DFT results

## Ti-Ni-Al compound Ti2NiAl8 in P4/mmm
MACE-MPA-0 (machine-learned potential) results
volume per atom: 15 Å³/atom

## (011)-oriented barium nitridoborate surface in P212121, top layer half a plane of Ba2N2, then Ba, from the bulk band edges
r2SCAN results
surface electron affinity χ: 0.1 eV